Calculated properties

optB86b-vdW gives RhGa3 (space group P42/mnm) a unit cell volume (Z = 4) of 281.1 Å³.
r2SCAN+rVV10 predicts that triclinic CsLiSn₂ (space group P1̄) has a unit cell volume of 1140 Å³, a number of atoms in the cell of 32 and a volume per atom of 35.63 Å³.
optB88-vdW predicts that BiAsSe3 (space group R3m) has a unit cell volume (hexagonal axes, 15 atoms) of 396.8 Å³.
MACE-MPA-0 (machine-learned potential) predicts that bcc Fe has a unit cell volume of 23.81 Å³ and a number of atoms in the cell of 2.
rev-vdW-DF2 predicts that orthorhombic GeO (space group Cmce) has a unit cell volume of 240.9 Å³ and a number of formula units Z of 8.
r2SCAN+rVV10 predicts that orthorhombic Nd₆Zn₅ (space group Immm) has a unit cell volume of 569.4 Å³ and a number of formula units Z of 2.
r2SCAN+rVV10 gives rhombohedral Pa₂SBr₂ (space group R3̄m) a unit cell volume (hexagonal axes, 15 atoms) of 398.1 Å³ and a volume per atom of 26.54 Å³.
r²SCAN gives orthorhombic Zr₅TiO₂ (space group P222₁) a unit cell volume of 275.7 Å³ and a number of formula units Z of 2.
WC predicts that CaCuOS (space group Cmcm) has a unit cell volume (Z = 4) of 237.7 Å³.
HISS gives tetragonal Ta₂CrCu (space group P4/mmm) a unit cell volume of 59.23 Å³ and a number of atoms in the cell of 4.
HSE06 predicts that monoclinic VNi₄Al (space group C2/m) has a unit cell volume of 133.8 Å³ and a number of atoms in the cell of 12.
LDA gives hexagonal Ni₂Ge (space group P6₃/mmc) a unit cell volume (Z = 2) of 66.21 Å³.